{"formula": "orthorhombic bromine nitrate (NO3Br)", "sg": "P212121, orthorhombic", "xc": "r2SCAN+rVV10 and r2SCAN", "ν of the strongest IR band [cm⁻¹]": 1183, "I_IR of the strongest band [km/mol]": 1982, "total integrated IR intensity [km/mol]": 4433, "maximum polar LO phonon wavenumber [cm⁻¹]": 1607}
{"formula": "rhombohedral B2HfO6Sr", "sg": "R-3, rhombohedral", "xc": "r²SCAN", "ν of the strongest IR band [cm⁻¹]": 1228, "I_IR of the strongest band [km/mol]": 6626, "total integrated IR intensity [km/mol]": 9958, "maximum polar LO phonon wavenumber [cm⁻¹]": 1401}
{"formula": "α-triphosphorus pentanitride", "sg": "C2/c, monoclinic", "xc": "r²SCAN", "ν of the strongest IR band [cm⁻¹]": 1406, "I_IR of the strongest band [km/mol]": 1896, "total integrated IR intensity [km/mol]": 14210, "maximum polar LO phonon wavenumber [cm⁻¹]": 1537}
{"formula": "α-potassium holmium double tungstate", "xc": "r²SCAN", "ν of the strongest IR band [cm⁻¹]": 606, "I_IR of the strongest band [km/mol]": 1851, "total integrated IR intensity [km/mol]": 11107, "maximum polar LO phonon wavenumber [cm⁻¹]": 946}